Simulation summary

Q: What does MACE-MPA-0 (machine-learned potential) give for CaPd$_2$PGe (I4mm)?
A: The unit-cell volume is 180.4 Å³, the number of formula units Z is 2 and the volume per atom is 18.04 Å³.

Q: What does rigid-ion Morse (force field) give for pyrite-type tin(IV) oxide?
A: The unit-cell volume is 133.3 Å³ and the number of atoms in the cell is 12.

Q: What does r²SCAN+rVV10 give for NbW2Si6 (C222)?
A: The unit-cell volume is 245.7 Å³ and the number of formula units Z is 2.

Q: What does HSE06 give for Ba$_2$HgAsP (Cmc2$_1$)?
A: The unit-cell volume (20 atoms) is 631.0 Å³.

Task: estimate the PET-MAD-S 1.6 (machine-learned potential) result for intermetallic RhPt (R$\bar{3}$m).
Answer: unit-cell volume (hexagonal axes) 175.4 Å³ and number of atoms in the cell 12

Q: What does PET-MAD-S 1.6+D3(BJ) (machine-learned potential) give for Al$_2$Ga$_2$P$_2$AsSb (Pmm2)?
A: The unit-cell volume is 181.3 Å³ and the number of formula units Z is 1.

Task: estimate the r²SCAN result for B2 MnNi (Pm$\bar{3}$m).
Answer: unit-cell volume (Z = 1) 24.85 Å³ and volume per atom 12.42 Å³

Q: What does PBEsol give for CuGaPCl (R3m)?
A: The unit-cell volume (hexagonal axes) is 242.1 Å³ and the number of formula units Z is 3.

Task: estimate the r²SCAN result for HoRu₂Si₂ (I4/mmm, #139).
Answer: unit-cell volume 163.7 Å³ and number of atoms in the cell 10

Q: What does PET-OMAD-S (machine-learned potential) give for Mg$_2$Zn$_8$Se$_8$TeS (C2)?
A: The unit-cell volume is 931.1 Å³ and the number of formula units Z is 2.

Task: estimate the PBEsol result for MoZn2Cu (I4/mmm).
Answer: unit-cell volume (Z = 2) 108.5 Å³

Q: What does PBE give for intermetallic Pt$_2$TaAl (P6$_3$/mmc)?
A: The unit-cell volume is 132.1 Å³ and the number of atoms in the cell is 8.

Task: estimate the r²SCAN+U result for the lithium nickel oxide LiNi$_2$O$_4$ (Imma).
Answer: unit-cell volume 258.4 Å³, number of atoms in the cell 28 and volume per atom 9.230 Å³

Task: estimate the r²SCAN result for Sm3Hg5In (P63/mcm).
Answer: unit-cell volume (18 atoms) 452.2 Å³

Task: estimate the HSE06 result for the strontium lanthanum rhenium oxide SrLa$_2$Re$_4$O$_{12}$ (Pmm2).
Answer: unit-cell volume (Z = 1) 248.0 Å³

Task: estimate the PBEsol result for NaLi5S6 (R32).
Answer: unit-cell volume (hexagonal axes, Z = 3) 626.1 Å³

Task: estimate the PBE result for YScSi$_2$O$_7$ (C2).
Answer: unit-cell volume (22 atoms) 273.2 Å³

Task: estimate the PBEsol result for In$_5$PAs$_2$Sb$_2$ (Imm2).
Answer: unit-cell volume (20 atoms) 599.7 Å³ and volume per atom 29.99 Å³

Q: What does SevenNet-l3i5 (machine-learned potential) give for intermetallic Co$_2$Cu$_2$Ni$_3$ (R3m)?
A: The unit-cell volume (hexagonal axes) is 232.9 Å³ and the number of formula units Z is 3.

Q: What does PBE give for LaYAl2O6 (R32)?
A: The unit-cell volume (hexagonal axes, 30 atoms) is 325.2 Å³.

Q: What does r²SCAN+rVV10 give for intermetallic HfSn$_2$ (Fddd)?
A: The unit-cell volume is 529.2 Å³ and the number of atoms in the cell is 24.

Task: estimate the r²SCAN result for intermetallic YZrGa$_3$ (Cmcm).
Answer: unit-cell volume 401.4 Å³ and number of formula units Z 4

Task: estimate the Stillinger-Weber (force field) result for CdZnSeTe (Pmm2).
Answer: unit-cell volume 112.0 Å³ and number of atoms in the cell 4

Q: What does MS1 give for Pt$_2$Te$_2$SeS (Pm)?
A: The unit-cell volume is 134.6 Å³ and the number of formula units Z is 1.

Q: What does r²SCAN+rVV10 give for Pb$_2$As$_2$Po$_5$ (P$\bar{3}$m1)?
A: The unit-cell volume (Z = 1) is 292.3 Å³ and the volume per atom is 32.48 Å³.

Q: What does r²SCAN+D3 give for pyrite-type ruthenia?
A: The unit-cell volume is 113.2 Å³ and the number of formula units Z is 4.

Q: What does HSEsol give for caesium potassium antimonide (CsK$_2$Sb) (Fm$\bar{3}$m)?
A: The unit-cell volume is 620.2 Å³ and the number of formula units Z is 4.

Q: What does HSE06 give for the vanadium nickel arsenide VNi$_5$As (P4/mmm) (remark: doubtful)?
A: The unit-cell volume is 84.40 Å³ and the number of atoms in the cell is 7.

Task: estimate the r²SCAN result for LuZrO$_3$F (Pc).
Answer: unit-cell volume 144.5 Å³ and number of formula units Z 2

Task: estimate the LDA result for the tungsten vanadium nitride WVN (P3m1).
Answer: unit-cell volume (Z = 1) 33.16 Å³

Task: estimate the SCAN result for Ca2AgBiTe4 (P2/m).
Answer: unit-cell volume (Z = 1) 250.3 Å³ and volume per atom 31.29 Å³

Q: What does r²SCAN give for intermetallic Cd$_4$Pd$_2$GaAl (P$\bar{6}$m2)?
A: The unit-cell volume is 147.8 Å³ and the number of formula units Z is 1.